Calculated properties

Mn2Zn5 (C2/c) by r2SCAN -> elastic constant (C11) 153 GPa, elastic constant (C12) 69.3 GPa, elastic constant (C13) 56.3 GPa, elastic constant (C22) 137 GPa, elastic constant (C23) 59.6 GPa, elastic constant (C33) 157 GPa
Tl₂Cu₃Br₈ (C2/m, No. 12) by r²SCAN+U+rVV10 -> states at the Fermi level 0.34 per eV per atom
K₂TiO₃ (potassium metatitanate) (Cmcm, No. 63), fluorine-on-oxygen substitution (F_O), 8e site at (0.37, 0, 0), most favorable growth conditions for the defect by r²SCAN with HSE06 band edges -> formation energy with Fermi level at valence band top (charge +1) -3.04 eV, formation energy with Fermi level at valence band top (charge 0) 1.22 eV, formation energy with Fermi level at valence band top (charge -1) 7.22 eV
Li₃MnAmN₃ (R3̄, No. 148) by r2SCAN -> calculated band gap 0.32 eV
IrTe₂–single-layer SnO interface by r²SCAN+rVV10 -> unrelaxed work of separation 0.322 J/m², spacing 3.25 Å, work function of the contact 5.098 eV
BaSr₆Ta₄V₂O₂₁ (C2, No. 5) by r2SCAN -> shear modulus 74 GPa, Young's modulus 188 GPa
ScTiRhIr (F4̄3m, No. 216) by r2SCAN -> electrons per atom (filled shells, Ir 5d) 8.0, band centre from the Fermi level (filled shells, Ir 5d) -3.67 eV
Sc₂VPt₉ (P4/mmm, No. 123) by r2SCAN -> Curie temperature 185 K, mean field temperature 375 K, Curie Weiss temperature 375 K, magnon bandwidth 311 meV
Hg3Ta4O12 (R3m) by r2SCAN -> density 8.59 g/cm³, energy above competing phases 63 meV/atom, cohesive energy 5.86 eV/atom
InAuAs₂ (010) surface (C2/m, No. 12), 3.7 Å thick film by HISS -> surface electron affinity 4.19 eV
YAcO2Se (P4mm) by r2SCAN -> mean Bader basin volume (Y) 14.8 Å³, mean Bader basin volume (Ac) 23.2 Å³, mean Bader basin volume (O) 16.6 Å³, mean Bader basin volume (Se) 41.2 Å³
Pt₃Au₂, (0001)-cut slab, ~12 Å thick ({111} of the parent cubic lattice), outermost Pt replaced by Ni by PBEsol+DMFT -> largest lasting moment of a d shell in the paramagnet 0.884 μB, largest instantaneous moment of a d shell 1.042 μB
C₁₄H₁₁NO₃S (P1̄, No. 2) by r²SCAN + spin-orbit coupling -> valence spin splitting 0.00 meV, valence spin splitting coefficient α 0.00 eV Å, conduction spin splitting 0.00 meV, conduction spin splitting coefficient α 0.00 eV Å
W₂Cr (Cmcm, No. 63) by r2SCAN -> plasma frequency 5.82 eV, rms Fermi velocity 6.49 ×10⁵ m/s, resistivity times mean free path 10.2 ×10⁻¹⁶ Ω m², lowest plasma frequency 5.59 eV, highest plasma frequency 5.97 eV, resistivity times mean free path along best axis 9.82 ×10⁻¹⁶ Ω m²
L10 iron palladium (100) surface by r2SCAN -> surface energy 1.94 J/m2
LaPdAu2Zn2 (Cmmm) by r2SCAN -> interband ε2 (0.5 eV) 92, interband ε2 (0.75 eV) 52, interband ε2 (1 eV) 26, interband ε2 (1.25 eV) 16, interband ε2 (1.5 eV) 14, interband ε2 (2 eV) 7.9
a-Al₀.₉La₀.₁O₁.₅–InGaAs₂ interface by dielectric-dependent PBE0 (remark: a learned potential made the glass; this method failed its lab check) -> calculated insulator gap 7.063 eV
Tl₂PbCu(NO₂)₆ (Fmmm, No. 69) by r2SCAN -> rms displacement at 298 K (Cu, a) 0.099 Å, rms displacement at 298 K (Cu, b) 0.108 Å, rms displacement at 298 K (Cu, c) 0.139 Å, rms displacement at 298 K (N, a) 0.134 Å, rms displacement at 298 K (N, b) 0.128 Å, rms displacement at 298 K (N, c) 0.133 Å
Y₆Ru₅Zn (Immm, No. 71) by r2SCAN -> width of hyperbolic range 0.00 eV, mean interband ε2 from 800 to 2500 nm 38
AgAlSe₂O₈ (C2/m, No. 12) by LDA -> calculated widest gap near the Fermi level 1.645 eV, calculated gap between filled and empty levels 1.645 eV
BaEuI₂Br₂ (P2/c, No. 13) by r²SCAN+rVV10 shifted to the HSE06 gap -> onset of direct absorption at 1 per μm 3.79 eV, calculated onset above band gap 0.11 eV, onset of direct absorption at 10 per μm 6.48 eV, direct absorption at 589 nm 0.00 per μm, efficiency of an ideal solar cell 0.5 μm thick by direct absorption 0.3 %
WTa2Mo3 (Cmm2) by WC -> volume 16.2 Å³/atom
Sr₃Si₂ (P4/mbm, No. 127) by r2SCAN -> nearest neighbours (Si–Si) 2.40 Å, nearest neighbours (Sr–Si) 3.31 Å
IrSbS (Pca2₁, No. 29) by HSE06 -> calculated band gap 1.77 eV
Rh₄IrZn (Pmmm, No. 47) by r2SCAN -> shear modulus 123 GPa, Young's modulus 319 GPa, Poisson ratio 0.30, density 13.5 g/cm³, hydrostatic bulk modulus 263 GPa, universal anisotropy index 0.46
BaPtSn₃ (Cmmm, No. 65) by r²SCAN+rVV10 -> density 8.24 g/cm³, cohesive energy 4.42 eV/atom, states at Fermi level 0.363 per eV per atom
Ce2SbS5Br (P21/c) by r2SCAN -> calculated band gap 0.79 eV
Zr₂TiIr₉ (P4/mmm, No. 123) by r2SCAN -> colour CIELAB (L*) 78, colour CIELAB (a*) -3, colour CIELAB (b*) -6, colour CIELAB (C*) 6
Ba6SbS2Cl3 (C2/m) by r²SCAN+rVV10 -> interband ε2 (0.5 eV) 2.7, interband ε2 (0.75 eV) 1.3, interband ε2 (1 eV) 0.69, interband ε2 (1.25 eV) 0.35, interband ε2 (1.5 eV) 0.31, interband ε2 (2 eV) 0.53
ReP₂H₈Br₆ (Fm3̄m, No. 225) by r²SCAN+rVV10 -> energy above hull 0.0 meV/atom, cohesive energy 2.81 eV/atom, density 3.83 g/cm³, formation energy with spin-orbit coupling -0.292 eV/atom
In₂Al₂NP₃ (Pmm2, No. 25), uniaxially strained by +3% along [010] by r²SCAN+SOC -> volume 20.2 Å³/atom
Sc2CSe (P63/mmc) by HSE06 -> formation energy -1.39 eV/atom